formula	space group	theory	remark	Weiss temperature θ_W [K]
RbLiCoBr4	P21/m	r2SCAN+U+rVV10	-	-7.2
orthorhombic Ga2PdSc6	No. 71	r²SCAN	-	23
tetragonal Ba2Cr2F11Tl	No. 139	r2SCAN+U	-	-49
tetragonal F6MgNiPd	No. 102	r2SCAN+U	-	-59
monoclinic Ag3BiF7	No. 8	r²SCAN	-	246
tetragonal F7MnRb3	No. 127	r2SCAN+U	-	2.5
MgTiF5	C2/c	r2SCAN+U	-	-1.1
trigonal Br6LiMnTl	No. 149	r2SCAN+U+rVV10	-	-60
monoclinic CrCs3O4	No. 5	r2SCAN+U	-	2.1
trigonal Mn4O12Sr3	No. 164	r²SCAN	-	-53
triclinic AgCdF6	No. 2	r²SCAN	Some of its fitted couplings may be false, so none of these values can be relied on	-14
tetragonal CaF8MnZn2	No. 82	r2SCAN+U	-	-0.50